With r2SCAN, we obtain for tetragonal YbC2 an electronic density of states at the Fermi level N(EF) of 1.06 per eV per atom. Calculations on nitrogen on the gallium site in Ga3AlN4 [Pm] (1b lattice site, (x, y, z) = (0.0, 0.5, 0.5), growth limit where this defect forms most easily) with r2SCAN with HSE06 band edges (remark: further charges may be stable) yield an E_form (EF at midgap) of 8.80 eV. With r2SCAN+U+rVV10, we obtain for Rb2CrCl4 [I4/mmm] a mean Rb Bader volume of 27.9 Å3, a mean Cr Bader volume of 10.9 Å3 and a mean Cl Bader volume of 31.4 Å3. With a learned potential, we obtain for amorphous (Y2O3)0.333(Al2O3)0.254(SiO2)0.413 a density of 3.837 g cm⁻³, an atomic density of 76.590 atoms/nm³ and a cation coordination number (average) of 5.224. With r2SCAN, we obtain for Zr12InAl3 [P4/mmm] an Al 3p orbital occupancy per atom of 2.4 and a band center ε_3p − EF of occupied Al states of -2.26 eV. With r2SCAN, we obtain for Nb4SnC2N [P-6m2] a bulk modulus B0 of 214 GPa. With r2SCAN+rVV10, we obtain for an orthorhombic NiSi(001)/rhombohedral Al2O3(01-12) junction a shortest interfacial contact distance of 1.71 Å and an interface dipole barrier of 0.924 eV. Calculations on Se vacancy in MgZnSe2 [Pmn21] (site 2a at 0 0.43 0.13, in the growth that favours it most) with r2SCAN+rVV10 with HSE06 band edges (remark: further charges may be stable) yield an E_form (EF at midgap) of 2.29 eV. Calculations on interstitial Mo in Pr2MoB2O9 [P-1] (in the growth that favours it most) with r2SCAN with HSE06 band edges (remark: further charges may be stable) yield a charge-state +6 formation energy (EF at the VB maximum) of -8.09 eV, a charge-state +5 formation energy (EF at the VB maximum) of -7.27 eV, a charge-state +3 formation energy (EF at the VB maximum) of -3.87 eV, a charge-state +2 formation energy (EF at the VB maximum) of -1.69 eV and a charge-state +1 formation energy (EF at the VB maximum) of 0.99 eV. With r2SCAN, we obtain for Sc5Co2Ga [I4/mcm] a shortest Co–Co distance of 2.64 Å, a nearest-neighbour bond length d(Sc–Co) of 2.66 Å and a nearest-neighbour bond length d(Sc–Ga) of 2.97 Å. Calculations on Cu2ZrSSeTe [P-1] with LDA yield a calculated occupied-unoccupied gap of 0.148 eV. With r2SCAN, we obtain for BaPd4Ge [C2/m] a colour parameter L* of 75, a CIELAB red-green coordinate a* of 2, a color parameter b* of 1 and a CIELAB chroma C* of 2. Calculations on a neutral lanthanum vacancy defect in LaPtIn [P-62m] (La-rich limit) with r2SCAN yield a defect formation energy (no ionic relaxation) of 3.99 eV and a net magnetic moment change Δμ of 0.0 μB. With TASK, we obtain for the (110) surface of Pt3AuZn2 [P4/mmm] (10.1 Å film) (remark: doubtful) an electronic DOS in a window of about ±0.2 eV centered on the Fermi energy of 0.274 states/eV per atom. With r2SCAN+rVV10, we obtain for BiAuBr6 [P-1] an E above hull of 0.0 meV/atom, a cohesion energy of 2.41 eV atom⁻¹, a density of 5.92 g cm⁻³ and an E_form (SOC) of -0.459 eV atom⁻¹. With r2SCAN, we obtain for In2GaAlP4 [Amm2] a lowest optical phonon frequency at Γ (imaginary shown as negative) of 58.67 1/cm, a Tr(κL)/3 at 300 K of 37.36 W/(m K) and a lattice thermal conductivity (κxx + κyy + κzz)/3 at 300 K with one isotope per element of 37.78 W/(m K). Calculations on MgIrCu2 [P4/mmm] with LDA yield an E_form of -0.1 eV atom⁻¹. Calculations on Ba2AuP [Fm-3m] (temperature: 600, carriers: holes, doping: 19) with r2SCAN's bands with HSE06's correction to the gap (with spin-orbit coupling) yield a calculated E_gap with SO coupling of 1.00 eV. With r2SCAN, we obtain for VCr2Ir5 [Immm] an electronic density of states at the Fermi level N(EF) of 0.69 per eV per atom. Calculations on CsLiRhF6 [P312] with r2SCAN yield a Cs 5p orbital occupancy per atom of 6.0, an occupied Cs 5p band center relative to the valence band maximum of -5.99 eV, a Rh 4d orbital occupancy per atom of 6.6, an occupied Rh 4d band center relative to the valence band maximum of -3.26 eV, a F 2p orbital occupancy per atom of 5.6 and an occupied F 2p band center relative to the valence band maximum of -3.61 eV. With r2SCAN+rVV10, we obtain for Fr2EuBr4 [I4/mmm] an E above hull of 28 meV/atom, a density of 4.90 g cm⁻³ and an E_form (SOC) of -2.118 eV atom⁻¹. With HSE06, we obtain for 1:2 ordered perovskite Ba3MgNb2O9 an E_form of -3.0 eV atom⁻¹. Calculations on BiSnSbO6 [P-31c] (at 300 K) with r2SCAN yield a lattice component of thermal conductivity (κl) of 5.8 W/(m K), a lattice thermal conductivity κl in the absence of isotopic disorder of 5.9 W/(m K), a lattice thermal conductivity at a grain size of 100 nm of 4.3 W/(m K), a lattice heat diffusivity of 2.5 mm²/s, a CV per unit volume of 2.32 MJ/(m³ K) and a heat-capacity-weighted anharmonic phonon linewidth as a percentage of frequency of 1.3. With r2SCAN+rVV10, we obtain for PtAu2In2Bi2 [C2/m] a mean Pt Bader volume of 23.0 Å3, a mean Au Bader volume of 24.9 Å3, a mean In Bader volume of 20.1 Å3 and a mean Bi Bader volume of 27.7 Å3.